[DFT-r2SCAN] NaAgMoO4 (Imma): unit cell volume = 387.8 Å³, number of atoms in the cell = 28
[DFT-r2SCAN] Ba2Zn2As3 (C2/m): cell volume (28 atoms) = 745.9 Å³
[DFT-r2SCAN] Rb3TaTe4 (I-43m): cell volume V (16 atoms) = 698.4 Å³
[TM] BaPt3B (P4mm): volume of the unit cell (5 atoms) = 85.45 Å³, volume per atom = 17.09 Å³
[DFT-r2SCAN] K2(NO3)I (R3m): conventional cell volume (hexagonal axes, 21 atoms) = 520.6 Å³
[DFT-PBEsol] Ca2HgSn (Fm-3m): volume of the conventional unit cell = 431.0 Å³, number of formula units Z = 4
[DFT-r2SCAN] MoGa2Al (I4/mmm): unit cell volume (8 atoms) = 118.3 Å³, volume per atom = 14.78 Å³
[PET-MAD-S 1.6 (machine-learned potential)] Ag4AlSnSb2 (P-4m2): volume of the unit cell = 171.2 Å³, number of formula units Z = 1, volume per atom = 21.40 Å³
[DFT-r2SCAN] Au8Ga2Sn (C2/m): cell volume V (Z = 2) = 414.5 Å³
[SevenNet-l3i5+D3(BJ) (machine-learned potential)] ferroelectric LiTaO3 (R3c): unit cell volume (hexagonal axes) = 318.8 Å³, number of atoms in the cell = 30, volume per atom = 10.63 Å³
[DFT-PBEsol] Ru2N (I4_1/amd): unit-cell volume = 132.8 Å³, number of atoms in the cell = 12, volume per atom = 11.06 Å³
[optB88-vdW] TaNbMo4 (P-3m1): unit cell volume = 98.93 Å³, number of formula units Z = 1
[DFT-HSE06] Ba2ScBiTi2O9 (Cmmm): volume of the conventional unit cell = 383.3 Å³, number of formula units Z = 2
[DFT (LDA)] hexagonal ZnTe (P6_3mc): volume of the unit cell (Z = 2) = 108.5 Å³, volume per atom = 27.13 Å³
[r²SCAN+rVV10] CsHgSO4 (C2/m): unit-cell volume (28 atoms) = 490.0 Å³, volume per atom = 17.50 Å³
[DFT-r2SCAN] bcc Ba: unit cell volume = 130.6 Å³, number of atoms in the cell = 2, volume per atom = 65.30 Å³
[DFT (LDA)] HfNbO4 (P21/c): volume of the conventional unit cell = 141.6 Å³, number of atoms in the cell = 12
[PBEsol+D3] InP: unit cell volume = 202.1 Å³, number of formula units Z = 4
[DFT-r2SCAN] Mg2CdPb (F-43m): volume of the conventional unit cell (Z = 4) = 390.9 Å³
[DFT-r2SCAN] W2NbRu2Cu (P4mm): unit-cell volume = 88.71 Å³, number of formula units Z = 1
[r²SCAN+rVV10] Tl3Ba2NpTe6 (C2/m): cell volume V = 918.2 Å³, number of atoms in the cell = 24
[DFT-PBE] ScInAl2O6 (R3): cell volume (hexagonal axes, Z = 3) = 309.9 Å³, volume per atom = 10.33 Å³
[DFT-HSE06] NiAlH6 (R-3): cell volume (hexagonal axes, 24 atoms) = 190.7 Å³, volume per atom = 7.947 Å³
[DFT-r2SCAN] SrNi2Ge (R-3m): unit cell volume (hexagonal axes, Z = 3) = 228.4 Å³, volume per atom = 19.03 Å³
[DFT-HSE06] Li15Mn4O(PO4)3P4 (P2): conventional cell volume = 481.3 Å³, number of atoms in the cell = 39
[DFT-r2SCAN] SrCaSi2 (Pmc2_1): unit cell volume = 205.7 Å³, number of formula units Z = 2
[PET-OMat-S (machine-learned potential)] CdHgAsCl (P3m1): cell volume V (4 atoms) = 126.4 Å³
[HISS] GdCo2IrPt2 (Imma) (remark: doubtful): cell volume (Z = 4) = 412.9 Å³
[DFT-r2SCAN] EuAl2Te4 (I422): conventional cell volume (Z = 2) = 463.0 Å³
[DFT (LDA)] CoPtSi4 (P4/mmm): volume of the unit cell = 82.86 Å³, number of atoms in the cell = 6
[DFT-r2SCAN] Pt8Ga2As (P4/mmm): unit-cell volume = 169.9 Å³, number of formula units Z = 1
[DFT-r2SCAN] YNiGe2 (Immm): unit cell volume = 560.0 Å³, number of atoms in the cell = 32